First-principles data

With MACE-MPA-0 (machine-learned potential), we obtain for intermetallic ScPtNiGa (P6₃mc) a lowest zone-center optical phonon frequency (negative if imaginary) of 63.52 cm^-1.